First-principles data

* Co3Ni4 [I4/mmm]: DFT-r2SCAN V/N 10.6 A^3/atom
* trigonal strontium calcium zinc silicide (SrCaZn2Si2) [P-3m1, trigonal]: DFT-r2SCAN E_form -0.52 eV per atom
* tetragonal cesium barium protactinium oxide (CsBaPaO4) [I4mm, tetragonal]: DFT-r2SCAN average electron effective mass 25.00 m_e
* SrPd4Pt [Cmmm]: DFT-r2SCAN electric field gradient V_zz at Sr 4.95 ×10²¹ V/m², η_Q(Sr) 0.07, size of the Sr NMR quadrupolar coupling C_Q 36.5 MHz, highest ν_NQR(Sr) 6.08 MHz
* tetragonal cerium rhodium phosphide (CeRh2P2) [P4/nmm, tetragonal], (112) surface plane, top layer Rh, then P: DFT-r2SCAN WF 3.90 eV
* tetragonal calcium gallium tin arsenide (CaGa2SnAs4) [I-42m, tetragonal]: HSEsol computed smallest direct band-gap energy E_g,dir 0.85 eV, computed SOC-corrected band gap 0.75 eV, crystallographic density D_x 4.68 g/cm³, decomposition energy (negative if stable) 175 meV/atom
* cubic uranium platinum antimonide (U3Pt3Sb4) [I-43d, cubic]: DFT-r2SCAN E_hull 0.0 meV/atom, cohesive energy per atom 5.24 eV per atom, crystallographic density D_x 12.68 g/cm³, formation enthalpy with spin-orbit coupling -0.875 eV per atom
* orthorhombic potassium americium titanium oxide (K2Am2Ti3O10) [Fmm2, orthorhombic]: DFT-r2SCAN V/N 13.0 A^3/atom
* monoclinic Pd3Pt3Au2 intermetallic [C2/m, monoclinic]: DFT-r2SCAN magnetization M 0.07 μB/atom
* Sb2Se5 [Fdd2]: DFT-PBEsol E_form -0.03 eV per atom
* trirutile Ta2VO6(110) surface, top layer 2 O, then O: r2SCAN+U atom-projected moment m of the V atoms closest to the surface 2.09 μB
* rhombohedral PtAuAg2 intermetallic [R-3m, rhombohedral], m/n superlattice, m = 1, n = 1: MS2 E_form -0.04 eV per atom
* Co2Pt2Ni3Al7 [P4/mmm], +2% biaxial strain in the (001) plane: DFT-HSE06 spin polarisation in the vicinity of the Fermi level 3.65 %, largest atomic spin magnetic moment 1.150 μB
* monoclinic rubidium calcium cerium sulfide (Rb2CaCeS4) [P2/m, monoclinic]: r2SCAN+SOC VB spin splitting 0.00 meV, VB spin-splitting coefficient α 0.00 eV Å, conduction-band spin splitting Δ_c 0.00 meV, spin-splitting coefficient α_CB 0.00 eV Å
* monoclinic Ag2MgSiSe3S [Cm, monoclinic], at a temperature of 300 K: DFT-r2SCAN median mean free path of heat-carrying phonons 4.7 nm, v_median of heat-carrying phonons 1.7 km/s, median τ of heat-carrying phonons 3.8 ps
* tetragonal strontium copper antimonide (SrCu2Sb2) [P4/nmm, tetragonal]: DFT-r2SCAN ω_p,min over all directions 2.41 eV, intraband plasma frequency maximised over crystal directions 5.51 eV, a-axis plasma energy ħω_p 5.51 eV, Drude plasma frequency for E ∥ b 5.51 eV, c-axis plasma frequency 2.41 eV, √⟨v_F²⟩ 8.03 10⁵ m/s
* trigonal CoAuIn3 intermetallic [P3m1, trigonal], at 9 GPa: MS2 V/N 17.9 A^3/atom
* Sr8As5I [I-4]: r2SCAN+rVV10 electric field gradient V_zz at I 2.60 ×10²¹ V/m², η_Q(I) 0.00, size of the I NMR quadrupolar coupling C_Q 43.3 MHz, highest ν_NQR(I) 13.0 MHz
* cubic RuAl(100)/rhombohedral GaBO3(10-11): r2SCAN+rVV10 (remark: this method failed a lab check: work of separation) interfacial work of separation 1.73 J/m2
* Nb2CrMo3 [R-3m]: DFT-HSE06 computed electronic band gap 0.00 eV
* Sr3Sc2HfO9 [P-3m1]: MACE-MPA-0 (machine-learned potential) V/N 14.1 A^3/atom
* orthorhombic hafnium nickel boride (HfNi5B2) [Immm, orthorhombic]: DFT-r2SCAN electric field gradient V_zz at Hf -9.72 ×10²¹ V/m², η_Q(Hf) 0.29, size of the Hf NMR quadrupolar coupling C_Q 792 MHz, highest ν_NQR(Hf) 168 MHz, electric field gradient V_zz at B 0.54 ×10²¹ V/m², η_Q(B) 0.37
* orthorhombic ZnAs: RPBE E_form -0.10 eV per atom
* tetragonal LaTiAu2Ga intermetallic [I-4m2, tetragonal]: DFT-HSE06 elastic modulus C33 127.4 GPa, elastic modulus C44 45.01 GPa, ν_VRH 0.376, longitudinal wave velocity of the polycrystalline aggregate 3.700 km/s, transverse elastic wave velocity in the polycrystal 1.647 km/s, Debye temperature from elastic constants 199.5 K
* Ca4Se3S [P2/c]: r2SCAN+rVV10 lattice vibrational free energy at 50 K 31 meV/atom, lattice vibrational free energy at 100 K 27 meV/atom, lattice vibrational free energy at 200 K 10 meV/atom, lattice vibrational free energy at 298 K -19 meV/atom, lattice vibrational free energy at 600 K -151 meV/atom, lattice vibrational free energy at 1000 K -384 meV/atom
* Mg11Mn2O13 [Immm]: r2SCAN+U V/N 9.6 A^3/atom
* c-BN, V_N-H_i pair: DFT-HSE06 (remark: v_N–H_i(-1) can rearrange into a lower defect; v_N–H_i can rearrange into a lower defect) total magnetic moment in charge state -1 1 μB
* trigonal cobalt silicide (CoSi4) [P3121, trigonal], point defect Ni_Co, site fraction 1/6: DFT-HSE06 ΔE_sub 0.22 eV
* rhombohedral zinc aluminum indium oxide (Zn2AlIn3O8) [R-3m, rhombohedral]: DFT-PBEsol G_Hill 67.91 GPa, Young's modulus (Voigt–Reuss–Hill average) 178.0 GPa, Γ-point frequency of the computational cell's topmost phonon branch 613.3 cm⁻¹, enthalpy of mixing ΔH_mix from the Fd-3m end members ZnAl2O4 and ZnIn2O4 48.59 meV/atom, ν_VRH 0.310, longitudinal wave velocity of the polycrystalline aggregate 6.269 km/s
* hexagonal Ti4SnPN2 [P-6m2, hexagonal]: DFT-r2SCAN size of the N NMR quadrupolar coupling C_Q 0.030 MHz, highest ν_NQR(N) 0.022 MHz
* orthorhombic Be3GeS5 [C2221, orthorhombic]: DD-r2SCANH with spin-orbit coupling computed electronic band gap 3.71 eV
* monoclinic BaSr2Au2 intermetallic [P21/m, monoclinic]: DFT-r2SCAN N_5d(E_F) of Ba in states/(eV·Ba atom) 0.83, N_4d(E_F) of Sr in states/(eV·Sr atom) 0.68, N_5d(E_F) of Au in states/(eV·Au atom) 0.029